Calculated properties

AuCu deposited on CdS(0001) by r2SCAN → interface energy E_int 0.75 J/m^2
Y deposited on AlN(0001) by r2SCAN → interface energy E_int -0.07 J/m^2
Ru2Si on BAs(001) by r2SCAN → interface energy E_int 1.14 J/m^2
TaSi2 on Si(001), with segregated Zn by r2SCAN → interface energy E_int 1.62 J/m^2
ZrIr2 on Ge(111) by r2SCAN → interface energy E_int 0.75 J/m^2
NiP₃ deposited on InAlAs₂(001) by r2SCAN → interface energy E_int 0.73 J/m^2
Hf₅Ge₃ deposited on ZnO(0001) by r2SCAN → interface energy E_int -3.03 J/m^2
Yb₃Si₅ deposited on ZnS(001) by r2SCAN → interface energy E_int -0.57 J/m^2
LaPd₃ deposited on AlP(001) by r2SCAN → interface energy E_int 0.34 J/m^2
ErSi on β-Ga2O3(-201) by r2SCAN → interface energy E_int -4.70 J/m^2
ZrOs₂ deposited on AlN(0001) by r2SCAN → interface energy E_int 1.59 J/m^2
Tl deposited on SiGe(001) by r2SCAN → interface energy E_int 0.770 J/m^2
ScNi₂Ga deposited on ZnO(0001) by r2SCAN → interface energy E_int -1.35 J/m^2
IrSi deposited on 6H-SiC(0001̄) by r2SCAN → interface energy E_int 1.57 J/m^2
RuZn₃ deposited on Si(110) by r2SCAN → interface energy E_int 0.48 J/m^2
HfGe deposited on Ge(110) by r2SCAN → interface energy E_int 1.13 J/m^2
TiAl deposited on CdSe(0001) by r2SCAN → interface energy E_int -0.170 J/m^2
HfSi₂ deposited on SiGe(110) by r2SCAN → interface energy E_int 1.32 J/m^2